{"formula": "NbIrSn", "sg": "F-43m", "case": "holes", "xc": "r2SCAN + spin-orbit coupling", "remark": "The undoped crystal's own electrons and holes change the coefficient by 10 μV/K or more up to 10¹⁸ per cm³ at 600 K and up to 10¹⁹ at 900 K, and the second set's often at heavier doping and lower temperature too. Those values, of which some even have their sign reversed, hang on the gap, and on giving electrons and holes the same relaxation time. HSE06 gives these bands a gap of 1.24 eV", "Seebeck coefficient at 600 K (doping 1e+18 per cm³) [μV/K]": 746, "Seebeck coefficient at 600 K (doping 1e+19 per cm³) [μV/K]": 559, "Seebeck coefficient at 600 K (doping 1e+20 per cm³) [μV/K]": 363, "Seebeck coefficient at 600 K (doping 1e+21 per cm³) [μV/K]": 188}